Within DFT-r2SCAN, MoNi$_5$Pt$_6$ (Immm) is found to have an average net Bader charge per Mo atom of 1.23 e, an average net Bader charge per Ni atom of 0.35 e and an average net Bader charge per Pt atom of -0.50 e.
Within r2SCAN+rVV10, C$_{14}$H$_{11}$F$_2$N$_3$S (P$\bar{1}$) is found to have an average net Bader charge per C atom of 0.30 e, an average net Bader charge per H atom of 0.08 e, an average net Bader charge per N atom of -1.27 e, an average net Bader charge per S atom of 0.18 e and an average net Bader charge per F atom of -0.69 e.
Within DFT-r2SCAN, BaSrZnO$_3$ (Cmcm) is found to have an average net Bader charge per Ba atom of 1.54 e, an average net Bader charge per Sr atom of 1.55 e, an average net Bader charge per Zn atom of 1.12 e and an average net Bader charge per O atom of -1.40 e.
Sc$_5$Ru$_4$Ga (P4/mmm) was studied in DFT-r2SCAN, where its average net Bader charge per Sc atom equals 1.48 e, its average net Bader charge per Ru atom equals -1.57 e and its average net Bader charge per Ga atom equals -1.11 e.
AcTaON$_2$ (P1) was studied in DFT-r2SCAN, where its average net Bader charge per Ac atom equals 2.17 e, its average net Bader charge per Ta atom equals 2.67 e, its average net Bader charge per O atom equals -1.42 e and its average net Bader charge per N atom equals -1.71 e.
Within r2SCAN+U, Ce1 Cr1 O6 Sr2 (P2_1/c, no. 14) is found to have an average net Bader charge per Sr atom of 1.62 e, an average net Bader charge per Ce atom of 2.30 e, an average net Bader charge per Cr atom of 2.10 e and an average net Bader charge per O atom of -1.27 e.
Within DFT-r2SCAN, PdPt$_{12}$Cu$_3$ (P4/mmm) is found to have an average net Bader charge per Pd atom of 0.18 e, an average net Bader charge per Pt atom of -0.14 e and an average net Bader charge per Cu atom of 0.51 e.
Within DFT-r2SCAN, Ag1 Mg2 N1 (Cmcm, no. 63) is found to have an average net Bader charge per Mg atom of 1.65 e, an average net Bader charge per Ag atom of -0.87 e and an average net Bader charge per N atom of -2.43 e.
La$_{10}$Ge$_3$P$_3$ (P$\bar{6}$2m) was studied in DFT-r2SCAN, where its average net Bader charge per La atom equals 1.16 e, its average net Bader charge per Ge atom equals -1.88 e and its average net Bader charge per P atom equals -1.82 e.
Zr$_3$TiN (Pm$\bar{3}$m) was studied in DFT-r2SCAN, where its average net Bader charge per Zr atom equals 0.73 e, its average net Bader charge per Ti atom equals -0.10 e and its average net Bader charge per N atom equals -2.09 e.
Mo$_3$Cr (Cmmm) was studied in DFT-r2SCAN, where its average net Bader charge per Mo atom equals -0.08 e and its average net Bader charge per Cr atom equals 0.23 e.
HfZrPt (P4/mmm) was studied in DFT-r2SCAN, where its average net Bader charge per Pt atom equals -1.83 e.
Cs3KSe4 (Immm) was studied in r2SCAN+rVV10, where its average net Bader charge per Cs atom equals 0.77 e, its average net Bader charge per K atom equals 0.79 e and its average net Bader charge per Se atom equals -0.78 e.
Rb$_2$Cd$_2$TeSe$_2$ (C2/m) was studied in r2SCAN+rVV10, where its average net Bader charge per Rb atom equals 0.80 e, its average net Bader charge per Cd atom equals 0.72 e, its average net Bader charge per Te atom equals -1.02 e and its average net Bader charge per Se atom equals -1.01 e.
Within DFT-r2SCAN, Sc5Mg2Pt2Ag (P4/mbm) is found to have an average net Bader charge per Sc atom of 1.40 e, an average net Bader charge per Mg atom of 0.66 e, an average net Bader charge per Pt atom of -3.09 e and an average net Bader charge per Ag atom of -2.14 e.
InS (Immm) was studied in r2SCAN+rVV10, where its average net Bader charge per In atom equals 0.98 e and its average net Bader charge per S atom equals -0.98 e.
Mg$_2$Rh$_2$IrZn$_5$ (P4/mbm) was studied in DFT-r2SCAN, where its average net Bader charge per Mg atom equals 1.59 e, its average net Bader charge per Rh atom equals -1.35 e, its average net Bader charge per Ir atom equals -1.02 e and its average net Bader charge per Zn atom equals 0.11 e.
KTlOs$_2$O$_8$ (C2/m) was studied in DFT-r2SCAN, where its average net Bader charge per K atom equals 0.90 e, its average net Bader charge per Tl atom equals 0.90 e, its average net Bader charge per Os atom equals 2.58 e and its average net Bader charge per O atom equals -0.87 e.
Y6AuC3 (P21/m) was studied in DFT-r2SCAN, where its average net Bader charge per Y atom equals 1.57 e, its average net Bader charge per Au atom equals -2.15 e and its average net Bader charge per C atom equals -2.42 e.
Within r2SCAN+rVV10, LiCu$_5$Br$_{12}$ (C2/m) is found to have an average net Bader charge per Li atom of 0.90 e, an average net Bader charge per Cu atom of 0.82 e and an average net Bader charge per Br atom of -0.42 e.
AuGa$_4$Te$_7$ (Pmn2$_1$) was studied in r2SCAN+rVV10, where its average net Bader charge per Au atom equals -0.24 e, its average net Bader charge per Ga atom equals 0.66 e and its average net Bader charge per Te atom equals -0.34 e.
magnetoplumbite-type lanthanum hexaferrite was studied in r2SCAN+U, where its average net Bader charge per La atom equals 2.23 e, its average net Bader charge per Fe atom equals 1.85 e and its average net Bader charge per O atom equals -1.29 e.
RbTlTeCl$_6$ (P$\bar{3}$1c) was studied in r2SCAN+rVV10, where its average net Bader charge per Rb atom equals 0.88 e, its average net Bader charge per Tl atom equals 0.79 e, its average net Bader charge per Te atom equals 1.85 e and its average net Bader charge per Cl atom equals -0.59 e.
F6 Mo1 Rb1 Sr1 (Imma, no. 74) was studied in r2SCAN+U, where its average net Bader charge per Rb atom equals 0.93 e, its average net Bader charge per Sr atom equals 1.73 e, its average net Bader charge per Mo atom equals 2.15 e and its average net Bader charge per F atom equals -0.80 e.
α-potassium tetrabromozincate was studied in r2SCAN+rVV10, where its average net Bader charge per K atom equals 0.86 e, its average net Bader charge per Zn atom equals 1.00 e and its average net Bader charge per Br atom equals -0.68 e.
Ni$_2$ZnP$_2$ (C2/m) was studied in DFT-r2SCAN, where its average net Bader charge per Ni atom equals 0.04 e, its average net Bader charge per Zn atom equals 0.60 e and its average net Bader charge per P atom equals -0.34 e.
LiCr$_2$AsO$_6$ (R3) was studied in r2SCAN+U, where its average net Bader charge per Li atom equals 0.90 e, its average net Bader charge per Cr atom equals 1.89 e, its average net Bader charge per As atom equals 2.82 e and its average net Bader charge per O atom equals -1.25 e.
Within r2SCAN+rVV10, ordered TlIn$_{0.5}$Ga$_{0.5}$Br$_2$ (P2/m) is found to have an average net Bader charge per Tl atom of 0.66 e, an average net Bader charge per In atom of 0.72 e, an average net Bader charge per Ga atom of 0.68 e and an average net Bader charge per Br atom of -0.68 e.
Within DFT-r2SCAN, Sc$_3$ZrRh$_4$ (R$\bar{3}$m) is found to have an average net Bader charge per Sc atom of 1.58 e, an average net Bader charge per Zr atom of 1.63 e and an average net Bader charge per Rh atom of -1.59 e.
Cr2MnGaN (Pmm2) was studied in DFT-r2SCAN, where its average net Bader charge per Cr atom equals 0.80 e, its average net Bader charge per Mn atom equals 0.75 e, its average net Bader charge per Ga atom equals -0.65 e and its average net Bader charge per N atom equals -1.70 e.
Within r2SCAN+rVV10, LaBr3 (Cmcm) is found to have an average net Bader charge per La atom of 2.01 e and an average net Bader charge per Br atom of -0.67 e.
BaMg$_2$Ag$_2$In$_2$ (R$\bar{3}$m) was studied in DFT-r2SCAN, where its average net Bader charge per Ba atom equals 1.25 e, its average net Bader charge per Mg atom equals 1.47 e, its average net Bader charge per Ag atom equals -1.17 e and its average net Bader charge per In atom equals -0.92 e.